When NbB(010) covered by Cd(0001) is calculated with r2SCAN+rVV10, the interfacial work of separation is 2.86 J/m2, the work of adhesion W$_{ad}$ (at most 2γ_metal) is 0.92 J/m2, the contact angle is 0 ° and the equilibrium interfacial distance d$_{0}$ is 2.54 angstrom.
We ran HSE06 + SOC on ZnHgSe$_{2}$ [Pmn2$_{1}$, No. 31] and found that its a-axis electrical conductivity per relaxation time σ/τ of the undoped material at 900 K is 0.035 ×10¹⁸ per Ω m s, its conductivity-to-relaxation-time ratio (undoped, b direction, 600 K) is 0.0010 ×10¹⁸ per Ω m s, its conductivity-to-relaxation-time ratio (undoped, b direction, 900 K) is 0.027 ×10¹⁸ per Ω m s, its conductivity-to-relaxation-time ratio (undoped, c direction, 600 K) is 0.00099 ×10¹⁸ per Ω m s and its conductivity-to-relaxation-time ratio (undoped, c direction, 900 K) is 0.026 ×10¹⁸ per Ω m s.
We ran DFT (r2SCAN) on In$_{3}$Sr$_{4}$ [R-3, No. 148] and found that its average QTAIM charge of Sr is 1.23 e and its average QTAIM charge of In is -1.63 e.
When SrBa$_{8}$B$_{6}$N$_{12}$ [Pm-3m, No. 221] is calculated with DFT (r2SCAN), the ΔH$_{f}$ is -1.23 eV atom⁻¹.
When Sc$_{2}$YP$_{3}$ [Immm, No. 71] is calculated with DFT (r2SCAN), the Y 4d electron count per atom (filled states) is 2.1, the Sc 3d electron count per atom (filled states) is 1.7, the P 3p electron count per atom (filled states) is 4.1 and the centroid of the occupied P 3p PDOS (E$_{F}$ = 0) is -2.42 eV.
When ZrTiSnO6 [P42nm] is calculated with DFT (r2SCAN), the effective mass of electrons in the (001) plane is 2.6 mₑ and the c-axis electron effective mass is 0.75 mₑ.
We ran r2SCAN+rVV10 on C9H8ClNO3 [P-1] and found that its average atomic basin volume of carbon from Bader analysis is 9.4 Å³, its average atomic basin volume of hydrogen from Bader analysis is 6.1 Å³, its average atomic basin volume of oxygen from Bader analysis is 15.5 Å³, its average atomic basin volume of nitrogen from Bader analysis is 14.7 Å³ and its average atomic basin volume of chlorine from Bader analysis is 28.5 Å³.
When GdVO4 [I41/a] is calculated with hybrid DFT (HSE06), the calculated largest eigenvalue gap in the neighborhood of the Fermi level is 4.396 eV, the calculated energy of the lowest unoccupied state relative to the highest occupied state is 4.396 eV and the largest on-site spin moment is 6.845 μ_B.
We ran DFT (r2SCAN) on Ti3Mn4AlH [Pmmm] and found that its bulk modulus is 77 GPa.
When FeTe$_{2}$O$_{5}$ [Pna2$_{1}$, No. 33] is calculated with hybrid DFT (HSE06), the maximum absolute site-projected moment within Fe spheres is 3.48 μ_B.
When the oxygen-vacancy pair ($\mathrm{O_{N}}$–$\mathrm{V_{N}}$) in zinc-blende boron nitride is calculated with hybrid DFT (HSE06) (remark: O_N–v_N can rearrange into a lower defect; shallow levels aren't counted), the most positive stable charge state is 2 e and the min. stable charge state is 0 e.
When La2Ag3SnSe6 [C2/m] is calculated with r2SCAN+rVV10, the nearest-neighbour bond length d(Ag–Se) is 2.83 angstrom, the nearest-neighbour bond length d(Sn–Se) is 2.87 angstrom and the nearest-neighbour bond length d(La–Se) is 2.98 angstrom.
When IrNi$_{3}$Ca$_{2}$Si$_{4}$ [P-4m2, No. 115] is calculated with DFT (r2SCAN), the V$_{zz}$(Ca) is 0.86 ×10²¹ V/m², the asymmetry parameter of the electric field gradient at Ca is 0.27, the absolute value of the nuclear quadrupole coupling constant of calcium is 0.845 MHz and the Ca NQR frequency ν$_{NQR}$ (highest line) is 0.180 MHz.
We ran r2SCAN+rVV10 with HSE06 band edges on a gallium antisite on the zinc site ($\mathrm{Ga_{Zn}}$) in GaZnLa$_{3}$Se$_{7}$ [P6$_{3}$, No. 173] and found that its trap level E$_{t}$ − E$_{v}$ (+1/0) is 1.05 eV, its donor ionization energy (+1/0) is 1.40 eV, its acceptor ionization energy (0/−1) is 1.31 eV and its trap depth E$_{c}$ − E$_{t}$ (0/−1) is 1.14 eV.
When K2Cu(SO4)Cl2 [Pnma] is calculated with hybrid DFT (HSE06), the calculated energy gap is 3.44 eV.
When IrCa$_{3}$O$_{6}$ [P2$_{1}$/c, No. 14] (absolute temperature 300 K) is calculated with DFT (r2SCAN), the κ$_{lat}$ is 3.1 W/(m·K), the isotopically pure κ$_{ph}$ is 3.1 W/(m·K), the κ$_{ph}$ with boundary scattering for 100 nm grains is 2.4 W/(m·K), the thermal diffusivity α (lattice only) is 1.2 mm²/s, the C$_{V}$ is 2.57 MJ/(m³ K) and the C$_{v}$-weighted anharmonic phonon linewidth as % of frequency is 3.3.
When AlCrVC [P6$_{3}$mc, No. 186] is calculated with DFT (r2SCAN), the modulus of rigidity (G) is 134 GPa, the elastic modulus is 314 GPa, the Poisson's ratio σ is 0.17, the density is 5.05 g/cm3, the B is 159 GPa and the universal anisotropy index A^U is 0.01. Measurements on AlCrVC (MAX 211, P63/mmc) find a bulk modulus of 219 GPa (anvil cell compression).
When OsZr$_{2}$Si$_{2}$ [P4/mbm, No. 127] is calculated with DFT (r2SCAN), the reflectance at a wavelength of 450 nm is 46 %, the reflectance at a wavelength of 550 nm is 49 %, the reflectance at a wavelength of 633 nm is 53 % and the reflectance at a wavelength of 650 nm is 53 %.
We ran r2SCAN+rVV10 on glassy As$_{0.29}$Te$_{0.33}$Se$_{0.38}$ (remark: a learned potential made the glass) and found that its density is 4.94 g/cm3.
We ran hybrid DFT (HSE06) on the beryllium-germanium pair ($\mathrm{Be_{C}}$–$\mathrm{Ge_{C}}$) in carbon [Fd-3m, No. 227] and found that its binding energy (energy cost of separating the pair) for $\mathrm{Be_{C}}^{0}$ + $\mathrm{Ge_{C}}^{0}$ -> ($\mathrm{Be_{C}}$–$\mathrm{Ge_{C}}$)$^{0}$ is 3.31 eV, its binding energy (energy cost of separating the pair) for $\mathrm{Be_{C}}^{-1}$ + $\mathrm{Ge_{C}}^{0}$ -> ($\mathrm{Be_{C}}$–$\mathrm{Ge_{C}}$)$^{-1}$ is 0.75 eV and its binding energy (energy cost of separating the pair) for $\mathrm{Be_{C}}^{-2}$ + $\mathrm{Ge_{C}}^{0}$ -> ($\mathrm{Be_{C}}$–$\mathrm{Ge_{C}}$)$^{-2}$ is -1.30 eV.
We ran DFT (r2SCAN) on Ga$_{2}$Rh$_{4}$CrY [P4/mmm, No. 123] and found that its g(E$_{F}$) is 0.28 per eV per atom.
We ran HSEsol on Co$_{3}$HfSc$_{2}$ [P4/mmm, No. 123] and found that its volume per atom is 15.7 Å³/atom.
When the (001) weberite-type Ag$_{2}$Te$_{2}$O$_{7}$ surface is calculated with DFT (r2SCAN), the specific surface energy is 0.82 J/m2.
When the (100) Ca$_{3}$GeN surface [Pm-3m, No. 221] (CaGe-terminated, with Ca$_{2}$N beneath and, on the other side, Ca$_{2}$N-terminated, with CaGe beneath) is calculated with DFT (r2SCAN), the mean surface energy γ is 0.77 J/m2 and the directionally averaged mean tensile surface stress f is 0.6 N/m.
We ran DFT (r2SCAN) on NaLa(SO4)2·H2O [P3121] and found that its maximum clamped-ion Pockels coefficient is 0.01 pm/V.
When C$_{15}$H$_{8}$O$_{4}$ [P-1, No. 2] is calculated with r2SCAN+rVV10, the ΔH$_{f}$ is -0.23 eV atom⁻¹.
When C$_{22}$H$_{36}$CdN$_{6}$O$_{10}$S$_{4}$ [P-1, No. 2] is calculated with r2SCAN+rVV10 shifted to the HSE06 gap, the direct absorption edge (α = 1 μm⁻¹) is 3.75 eV, the calculated E$_{onset}$ − E$_{g}$ is 0.05 eV, the direct absorption edge (α = 10 μm⁻¹) is 3.79 eV, the optical absorption coefficient for vertical transitions at a wavelength of 589 nm is 0.00 per μm and the ideal PCE at 0.5 μm absorber thickness (direct transitions only) is 0.4 %.
We ran DFT (r2SCAN) on YLaSbO$_{2}$ [I4mm, No. 107] and found that its calculated E$_{gap}$ with SO coupling is 0.00 eV.
We ran r2SCAN+U+rVV10 on CrPbKCl$_{6}$ [P312, No. 149] and found that its average QTAIM charge of K is 0.88 e, its average QTAIM charge of Pb is 1.34 e, its average QTAIM charge of Cr is 1.68 e and its average QTAIM charge of Cl is -0.65 e.
When La2W3O12 [C2/c] is calculated with hybrid DFT (HSE06), the calculated energy gap is 5.35 eV.
We ran DFT (r2SCAN) on Ca2Ru2BP2 [C2/m] and found that its imaginary part of the dielectric constant due to interband transitions at 0.5 eV is 19, its imaginary part of the dielectric constant due to interband transitions at 0.75 eV is 14, its imaginary part of the dielectric constant due to interband transitions at 1 eV is 12, its imaginary part of the dielectric constant due to interband transitions at 1.25 eV is 15, its imaginary part of the dielectric constant due to interband transitions at 1.5 eV is 14 and its imaginary part of the dielectric constant due to interband transitions at 2 eV is 11.
When Ba3AgNbS6 [R-3c] is calculated with r2SCAN+rVV10, the absolute value of the nuclear quadrupole coupling constant of sulfur is 3.11 MHz and the S NQR frequency ν$_{NQR}$ (highest line) is 1.57 MHz.